DFT results

We ran r²SCAN with HSE06 band edges on BaNb/amorphous HfO$_2$ (remark: a learned potential made the glass; doubtful) and found that its Schottky barrier to the valence band is 4.627 eV.
When amorphous Si0.7Y0.3O1.85 on 4H-SiC is calculated with r²SCAN with hybrid band edges (remark: a learned potential made the glass), the valence band offset (barrier for holes) is 2.71 eV.